DFT results

Within r²SCAN, vacancy-ordered double perovskite cesium hexachlorostannate is found to have a cell volume V (Z = 4) of 1151 Å³ and a volume per atom of 31.98 Å³.